We ran DFT (r2SCAN) on TiHfMg [#63] and found that its states at Fermi level with spin-orbit coupling is 0.66 per eV per atom and its cohesive energy with spin-orbit coupling is 4.05 eV/atom.

When Ti₁₀CSb₆ [#162] is calculated with DFT (r2SCAN), the plasma frequency is 2.09 eV, the rms Fermi velocity is 2.32 ×10⁵ m/s, the resistivity times mean free path is 28.3 ×10⁻¹⁶ Ω m², the lowest plasma frequency is 1.83 eV, the highest plasma frequency is 2.55 eV and the resistivity times mean free path along best axis is 19.5 ×10⁻¹⁶ Ω m².

We ran vdW-DF-C09 on CuLa₂LiO₂S₂ [#115] and found that its energy of formation is -2.48 eV/atom.

When C14 Be₂W is calculated with DFT (r2SCAN), the plasma frequency is 3.35 eV, the rms Fermi velocity is 3.54 ×10⁵ m/s, the resistivity times mean free path is 17.9 ×10⁻¹⁶ Ω m², the lowest plasma frequency is 3.03 eV, the highest plasma frequency is 3.91 eV and the resistivity times mean free path along best axis is 13.2 ×10⁻¹⁶ Ω m².

We ran hybrid DFT (HSE06) on Cu₂SiSe₃ [#9] and found that its theoretical least direct gap is 1.46 eV.

When CsBeBrCl2 [Cc] (+2.4% uniaxial strain along [100]) is calculated with DFT (r2SCAN), the lowest optical phonon at the zone centre (negative if imaginary) is 35.20 cm⁻¹, the mean electronic relative permittivity is 2.521 and the long-wavelength refractive index (mean over directions) is 1.588.

When In(SeO3)F [P-1] is calculated with DFT (r2SCAN), the bulk over shear modulus is 1.48, the longitudinal sound speed is 4.25 km/s, the transverse sound speed is 2.53 km/s, the mean sound speed is 2.80 km/s, the Debye temperature is 343 K and the minimum lattice thermal conductivity is 0.88 W/(m K).

When PdNiPt₄Cr₂ [#139] is calculated with DFT (PBEsol), the energy of formation is -0.18 eV/atom.

We ran r²SCAN+rVV10 on Bi₄Au₃CaBa₂ [#115] and found that its plasma frequency is 3.54 eV, its rms Fermi velocity is 9.99 ×10⁵ m/s, its resistivity times mean free path is 41.3 ×10⁻¹⁶ Ω m², its lowest plasma frequency is 1.25 eV, its highest plasma frequency is 4.24 eV and its resistivity times mean free path along best axis is 29.1 ×10⁻¹⁶ Ω m².

We ran r²SCAN+rVV10 on AcCdNaBr₆ [#163] and found that its nearest neighbours (Cd–Br) is 2.79 Å, its nearest neighbours (Na–Br) is 2.97 Å and its nearest neighbours (Ac–Br) is 3.04 Å.

We ran DFT (r2SCAN) on HfNa₂Br₆ [#12] and found that its lowest optical phonon at the zone centre (negative if imaginary) is 34.26 cm⁻¹, its mean electronic relative permittivity is 3.185 and its long-wavelength refractive index (mean over directions) is 1.785.

When NpLiKCl₅ [#15] is calculated with r²SCAN+rVV10, the energy above hull is 85 meV/atom, the cohesive energy is 4.06 eV/atom, the density is 3.27 g/cm³ and the formation energy with spin-orbit coupling is -2.275 eV/atom.